First-principles data

crystal, symmetry, theory, result
NbVC, P3m1, DFT (PBEsol), unit cell volume 36.77 Å³; number of formula units Z 1
orthorhombic GeTiV, Ima2, optB86b-vdW, unit cell volume (12 atoms) 180.7 Å³; volume per atom 15.05 Å³
hexagonal AgCu2InPd2, P-6m2, r2SCAN meta-GGA, unit cell volume 91.28 Å³; number of formula units Z 1
tetragonal Cd3SnTe4, I-42m, DFT-LDA, unit cell volume 577.0 Å³; number of formula units Z 2
cubic GeTi3, Pm-3n, DFT (PBEsol), unit cell volume (Z = 2) 123.8 Å³
trigonal Ga3Ge3S2Sb3Se, P31m, HSE06+D3(BJ), unit cell volume 300.0 Å³; number of formula units Z 1
tetragonal MgSc2Zn, P4/mmm, PET-OMAD-S (machine-learned potential), unit cell volume (4 atoms) 81.28 Å³
tetragonal BrClF8Li2, P-4, r2SCAN meta-GGA, unit cell volume 176.9 Å³; number of atoms in the cell 12; volume per atom 14.74 Å³